DFT results

[r2SCAN+rVV10] rhombohedral Cr2Te2Se (R-3m): magnetic moment = 0.00 μB/atom